| Crystal | Symmetry | Functional | Result |
|---|---|---|---|
| monoclinic Ti8Al3 | C2/m | DFT-r2SCAN | C44 104 GPa; C55 59.3 GPa; C66 99.4 GPa; C15 -21.0 GPa; C25 -2.4 GPa; C35 24.6 GPa |
| monoclinic Au2AsTe | Cm | r2SCAN+rVV10 | C11 38.2 GPa; C12 26.7 GPa; C13 33.7 GPa; C22 116 GPa; C23 62.6 GPa; C33 78.1 GPa |
| triclinic C12H8F12I2N2 | P-1 | r2SCAN+rVV10 | C11 21.0 GPa; C12 8.8 GPa; C13 7.9 GPa; C22 18.5 GPa; C23 16.4 GPa; C33 18.8 GPa |
| rhombohedral Ti3TaTe8 | R-3m | r2SCAN+rVV10 | C11 84.7 GPa; C12 20.0 GPa; C13 11.1 GPa; C33 40.9 GPa; C44 8.3 GPa; C14 0.2 GPa |